r2SCAN meta-GGA predicts that Sr4Cu3Al (Pmm2) has an average volume of strontium atoms by Bader partitioning of 24.3 Å³, an average volume of copper atoms by Bader partitioning of 35.0 Å³ and an average volume of aluminum atoms by Bader partitioning of 35.0 Å³.
r²SCAN+rVV10 with HSE06 band edges gives A15 Nb3Au(100) on top of monoclinic Bi2O3(010) (remark: this method failed a lab check: a barrier's change between two metals on one substrate) an n-type Schottky barrier height of 0.850 eV and a p-type Schottky barrier height of 2.21 eV.
DFT (PBEsol) gives Sr4Te3 (R-3m) (+2% uniaxial strain along [11-20]) a lowest zone-center optical phonon frequency (negative if imaginary) of 37.95 cm-1.
r²SCAN+rVV10 gives Ca2Sc6S9 (P-31m) a shear modulus G of 53 GPa and a Young modulus of 131 GPa.
HSE06 hybrid DFT gives Pd2TeO6 (P42/mnm) a calculated band gap of 0.00 eV.
r2SCAN meta-GGA predicts that BaLaAl (Cmcm) has a maximum integrated spin magnetization within an atomic sphere of 0.14 μB.
r2SCAN meta-GGA gives VCr2Rh5 (I4/mmm) a shear modulus G of 121 GPa, a Young modulus of 307 GPa, a Poisson ratio (ν) of 0.26, a ρ of 10.3 g/cm^3, a K of 216 GPa and a universal anisotropy index A^U of 0.59.
r2SCAN meta-GGA gives Cs2CeCu3F12 (R-3m) an E_form of -2.73 eV atom⁻¹.
r2SCAN meta-GGA gives Ba2HfZrO6 (Fm-3m) an E_form of -3.64 eV atom⁻¹.
r2SCAN meta-GGA predicts that Cs2BeF4 (Pnma) has a frequency of the strongest IR mode of 796 cm-1, a band strength A of the most intense IR absorption of 510 km/mol, a total IR intensity of 1907 km/mol and a frequency of the highest polar LO mode of 864 cm-1.
r²SCAN + spin-orbit coupling gives FeNi2Ir3 (C2/m) a m_orb(Fe) for M ∥ b of 0.073 μB.
r2SCAN meta-GGA predicts that ThCo (Cmcm) has a principal component of the electric field gradient at the thorium site of -22.6 ×10²¹ V/m², a ηQ(Th) of 0.02, an absolute value of the nuclear quadrupole coupling constant of thorium of 1701 MHz, a maximum thorium nuclear quadrupole resonance (NQR) frequency of 510 MHz, a principal component of the electric field gradient at the cobalt site of -4.36 ×10²¹ V/m² and a ηQ(Co) of 0.57.
r2SCAN meta-GGA predicts that ThCo2H6 (P6/mmm) has a cell volume per atom of 8.0 Å³ per atom.
r²SCAN shifted to the HSE06 gap + spin-orbit coupling gives Ra2H2Te (I4/mmm) a long-wavelength refractive index of 2.24, an optical dielectric constant of 5.04, an index of refraction at 589 nm of 2.40, a long-wavelength Δn of 0.002, a birefringence at a wavelength of 589 nm of 0.040 and a direct-transition absorption onset at α = 1 × 10⁴ cm⁻¹ of 2.52 eV.
r²SCAN + spin-orbit coupling predicts that FeRhS4 (P21/c) has a m_orb(Fe) for M ∥ b of 0.006 μB.
r2SCAN meta-GGA gives Cs2Pb(NO3)2Cl2 (I41/amd) a vibrational contribution to the free energy at 50 K of 70 meV per atom, a vibrational contribution to the free energy at 100 K of 64 meV per atom, a vibrational contribution to the free energy at 200 K of 42 meV per atom, a vibrational contribution to the free energy at 298 K of 11 meV per atom, a vibrational contribution to the free energy at 600 K of -118 meV per atom and a vibrational contribution to the free energy at 1000 K of -342 meV per atom.
r2SCAN meta-GGA predicts that Lu/H-terminated diamond(111) has an areal energy density of the interface of 0.40 J/m².
r2SCAN meta-GGA gives Ba4Ir3O10 (P21/c) a mean onsite force constant of the barium atoms of 88 N/m, a mean onsite force constant of the iridium atoms of 558 N/m and a mean onsite force constant of the oxygen atoms of 169 N/m.
r²SCAN+rVV10 with HSE06 band edges gives I-42d CdSnAs2(101) on I41/amd ZrSiO4(100) a VBO (CdSnAs2 − ZrSiO4) of 4.25 eV and a CBO (CdSnAs2 − ZrSiO4) of -2.05 eV.
r2SCAN meta-GGA gives LiCuNpO4 (Imma) a cell volume per atom of 12.7 Å³ per atom.
r²SCAN shifted to the HSE06 gap predicts that Na5LaW4O16 (I41/a) has a direct-transition absorption onset at α = 1 × 10⁴ cm⁻¹ of 6.46 eV, a calculated blueshift of the absorption onset from the bandgap of 0.09 eV, a direct-transition absorption onset at α = 10 × 10⁴ cm⁻¹ of 6.53 eV, a direct absorption coefficient at 589 nm of 0.00 per μm and an ideal solar cell efficiency for a 0.5 μm thick absorber with direct absorption only of 0.0 %.
HSE06 hybrid DFT gives PrHoH2Br4 (P-6m2) (remark: 4f levels left out) a calculated band gap of 4.35 eV.
r²SCAN+rVV10 gives C15H13NO4 (P-1) a principal component of the electric field gradient at the nitrogen site of -5.54 ×10²¹ V/m², a ηQ(N) of 0.35, an absolute value of the nuclear quadrupole coupling constant of nitrogen of 2.74 MHz and a maximum nitrogen nuclear quadrupole resonance (NQR) frequency of 2.29 MHz.
RS-DDH gives InGaAlP3 (P63mc) a calculated smallest valence-to-conduction band gap at the same k-point of 1.805 eV.